DFT results

Compound & Space group & Method & Result \\
\hline
Sb3AsS6 & Pmc21 & at 0 K, r2SCAN+rVV10 & largest linear electro-optic coefficient at constant strain 35.42 pm/V; maximum clamped electro-optic figure of merit n³r 1296.8 pm/V; maximum clamped electro-optic figure of merit n³r/ε (ε along the field) 14.95 pm/V \\
O5Pb3Ti & No. 4 & at 0 K, r2SCAN+rVV10 & largest linear electro-optic coefficient at constant strain 4.05 pm/V; maximum clamped electro-optic figure of merit n³r 49.0 pm/V; maximum clamped electro-optic figure of merit n³r/ε (ε along the field) 2.20 pm/V \\
chalcopyrite As2BeSn & - & at 0 K, r2SCAN & largest linear electro-optic coefficient at constant strain 1.37 pm/V; highest ratio of constant-strain n³r to relative permittivity along the field 4.19 pm/V; clamped (n³r)_max 55.2 pm/V \\